Task: estimate the HSE06+D3 result for Mg$_{2}$Te$_{3}$O$_{8}$ in C2/c, #15.
Answer: unit cell volume 726.4 Å³, number of formula units Z 4 and volume per atom 13.97 Å³

Task: estimate the r²SCAN result for NiRhAs in Pnma, #62.
Answer: unit cell volume 156.6 Å³ and number of atoms in the cell 12